GGA-PBEsol predicts that LiYS₂ (I4₁/amd) (+1.6% biaxial strain in the (001) plane, other dimensions held) has a strain-induced change in total energy of 5.897 meV atom⁻¹ and a ⟨σ_∥⟩ (tension positive) of 2.840 GPa.

GGA-PBEsol predicts that NaLiBe₂Sb₂ (P3̄m1) (+1.2% uniaxial strain along [11-20]) has a strain-induced change in total energy of 0.898 meV atom⁻¹ and a uniaxial stress (tension positive) of 1.223 GPa.

r2SCAN meta-GGA predicts that LuTaS₄ (C2/c) (+1.5% uniaxial strain along [001], other dimensions held) has a strain-induced change in total energy of 2.460 meV atom⁻¹ and a uniaxial stress (tension positive) of 2.488 GPa.

MACE-MPA-0 (machine-learned potential) gives Ta₂NiAs (P2₁/m) (+2% biaxial strain in the (100) plane, other dimensions held) a strain-induced change in total energy of 18.70 meV atom⁻¹ and a ⟨σ_∥⟩ (tension positive) of 9.245 GPa.

r2SCAN+D3(BJ) predicts that RuO₄ (C2/c) (-1% biaxial strain in the (001) plane) has a strain-induced change in total energy of 0.647 meV atom⁻¹ and a ⟨σ_∥⟩ (tension positive) of -0.385 GPa.

GGA-PBEsol gives BaSrAg2Au2Sn2Se8 (P2) (+2% biaxial strain in the (001) plane, other dimensions held) a strain-induced change in total energy of 5.029 meV atom⁻¹ and a ⟨σ_∥⟩ (tension positive) of 1.490 GPa.

r2SCAN-L predicts that ScInSe₂ (P6₃/mmc) (+2% biaxial strain in the (0001) plane, other dimensions held) has a strain-induced change in total energy of 5.583 meV atom⁻¹ and a ⟨σ_∥⟩ (tension positive) of 2.051 GPa.

r2SCAN+rVV10 gives In2Ga2PSb3 (P3m1) (-0.8% uniaxial strain along [0001]) a strain-induced change in total energy of 0.618 meV atom⁻¹ and a uniaxial stress (tension positive) of -0.851 GPa.

r2SCAN meta-GGA gives BeO₂ (Pa3̄) (+1% biaxial strain in the (001) plane) a strain-induced change in total energy of 1.442 meV atom⁻¹ and a ⟨σ_∥⟩ (tension positive) of 3.460 GPa.

MACE-MPA-0+D3(BJ) (machine-learned potential) predicts that YP₅ (P2₁/m) (+2% uniaxial strain along [100]) has a strain-induced change in total energy of 1.008 meV atom⁻¹ and a uniaxial stress (tension positive) of 0.864 GPa.

PET-OMAD-S (machine-learned potential) gives cubic pyrochlore Ca₂Ta₂O₇ (+2% biaxial strain in the (001) plane) a strain-induced change in total energy of 9.009 meV atom⁻¹ and a ⟨σ_∥⟩ (tension positive) of 5.505 GPa.

GGA-PBEsol predicts that WO₃ (P4̄2₁m) (-2.25% biaxial strain in the (100) plane) has a strain-induced change in total energy of 4.562 meV atom⁻¹.

PET-MAD-S 1.6 (machine-learned potential) gives monoclinic HfO2 (P21/c) (+4.5% shear strain between [010] and [001]) a strain-induced change in total energy of 7.153 meV atom⁻¹ and a shear stress of 4.401 GPa.

r2SCAN meta-GGA predicts that ordered Mg₀.₅Zn₀.₅O (Cmmm) (+1.5% biaxial strain in the (001) plane) has a strain-induced change in total energy of 2.436 meV atom⁻¹ and a ⟨σ_∥⟩ (tension positive) of 2.222 GPa.

r2SCAN+D3(BJ) gives In₂Al₅As₆Sb (R3m) (-1.5% biaxial strain in the (0001) plane) a strain-induced change in total energy of 5.244 meV atom⁻¹ and a ⟨σ_∥⟩ (tension positive) of -2.245 GPa.

r2SCAN+D3(BJ) gives InGaS₃ (Cmc2₁) (-1.5% biaxial strain in the (010) plane) a strain-induced change in total energy of 4.459 meV atom⁻¹ and a ⟨σ_∥⟩ (tension positive) of -2.183 GPa.

r2SCAN+D3(BJ)-ATM gives V₅Mo (P3̄m1) (+1.2% biaxial strain in the (0001) plane) (remark: doubtful) a strain-induced change in total energy of 1.577 meV atom⁻¹.

GGA-PBEsol predicts that InBN₂ (P4̄m2) (+3% uniaxial strain along [001], other dimensions held) has a strain-induced change in total energy of 11.13 meV atom⁻¹ and a uniaxial stress (tension positive) of 12.36 GPa.

MACE-MPA-0 (machine-learned potential) predicts that NpCo₂ (Fd3̄m) (+2.25% biaxial strain in the (001) plane) has a strain-induced change in total energy of 3.186 meV atom⁻¹ and a ⟨σ_∥⟩ (tension positive) of 1.498 GPa.

N12 gives Hg₄SSe₂Te (R3m) (+1.5% biaxial strain in the (10-10) plane, other dimensions held) a strain-induced change in total energy of 3.730 meV atom⁻¹ and a ⟨σ_∥⟩ (tension positive) of 1.407 GPa.

PET-OMat-S (machine-learned potential) predicts that Ca3Mg (Cmcm) (+1.5% uniaxial strain along [001]) has a strain-induced change in total energy of 0.346 meV atom⁻¹ and a uniaxial stress (tension positive) of 0.201 GPa.

GGA-PBEsol gives MgGaAlSeSTe2 (P1) (+1.5% biaxial strain in the (010) plane) a strain-induced change in total energy of 2.355 meV atom⁻¹ and a ⟨σ_∥⟩ (tension positive) of 0.903 GPa.

GFN1-xTB (tight binding) predicts that Si₃GeSn₂ (I4̄m2) (+1% biaxial strain in the (001) plane) has a strain-induced change in total energy of 1.320 meV atom⁻¹ and a ⟨σ_∥⟩ (tension positive) of 0.811 GPa.

r2SCAN meta-GGA predicts that TaP (I4₁md) (-1.5% biaxial strain in the (100) plane) has a strain-induced change in total energy of 7.606 meV atom⁻¹ and a ⟨σ_∥⟩ (tension positive) of -5.347 GPa.